Compound  Space group  Method  Remark  Result  observed
melt-quenched amorphous SnGeInZnO<sub>x</sub> (Sn:Ge:In:Zn = 62:16:11:11)  -  r²SCAN+rVV10  a learned potential made the glass  ρ 6.175 g/cm3; tensile modulus 114.544 GPa; mean number of nearest neighbours around a cation 5.488; mean bond distance 2.035 Å; E<sub>form</sub> -1.734 eV/atom  -
CuAl  P4/mmm  DFT-r2SCAN  -  mass density 5.80 g/cm3  CuAl (η, C2/m): density 5.31 g/cm³
Ba<sub>8</sub>Al<sub>16</sub>O<sub>31</sub>  C2  DFT-r2SCAN  -  mass density 4.07 g/cm3; energy relative to competing phases 14 meV per atom; cohesive energy of the solid 6.21 eV/atom  -
LaAl<sub>3</sub>O<sub>6</sub>  C2/c  r²SCAN+rVV10  -  mass density 4.64 g/cm3; cohesive energy of the solid 6.72 eV/atom  -
KBeSb  P6<sub>3</sub>/mmc  DFT-r2SCAN  -  mass density 3.40 g/cm3; energy relative to competing phases 23 meV per atom; cohesive energy of the solid 2.76 eV/atom  -
Mn<sub>2</sub>AlPN<sub>4</sub>  I-4  DFT-r2SCAN  -  mass density 4.34 g/cm3; energy relative to competing phases -29 meV per atom; cohesive energy of the solid 5.02 eV/atom  -
melt-quenched amorphous Si-B-Al-Y-O-N (cation ratio Si:B:Al:Y = 54:21:16:9, N/(N+O) = 0.47)  -  r²SCAN+rVV10  a learned potential made the glass  ρ 2.932 g/cm3; tensile modulus 125.071 GPa; mean number of nearest neighbours around a cation 3.996; mean bond distance 1.768 Å; E<sub>form</sub> -2.047 eV/atom  -
melt-quenched amorphous Sn–Ge–Sb–Te (15 at.% Sn, 22 at.% Ge, 27 at.% Sb and 36 at.% Te)  -  r²SCAN+rVV10  a learned potential made the glass  ρ 5.90 g/cm3  -
a-Co–W–B (70 at.% Co, 14 at.% W and 16 at.% B)  -  DFT-r2SCAN  a learned potential made the glass  ρ 10.694 g/cm3; mean coordination 12.145; mean bond distance 2.474 Å; E<sub>form</sub> 0.117 eV/atom  -
MoBr<sub>3</sub> (molybdenum tribromide)  Pm-3m  DFT-r2SCAN  not the ground state; doubtful: the run may have ended in a false, metastable or unconverged electronic or spin state  mass density 4.237 g/cm3; mean nearest-neighbour (NN) spacing 2.543 Å; a-axis lattice constant 5.086 Å; mean distance d<sub>avg</sub> of the 2 nearest atoms from the Br site 2.543 Å  MoBr3 (phase not stated): density 4.89 g/cm³
Mg<sub>3</sub>WO<sub>6</sub>  P2<sub>1</sub>/c  DFT-r2SCAN  -  mass density 5.76 g/cm3; energy relative to competing phases 63 meV per atom; cohesive energy of the solid 5.73 eV/atom  -
Mn<sub>2</sub>MoN<sub>3</sub>  P6<sub>3</sub>/mmc  DFT-r2SCAN  -  mass density 7.04 g/cm3; energy relative to competing phases 18 meV per atom; cohesive energy of the solid 5.02 eV/atom; Fermi-level density of states 0.28 per eV per atom  -